In2GaAlSb4 (Pmm2, #25) by LDA -> unit cell volume 247.0 Å³, number of formula units Z 1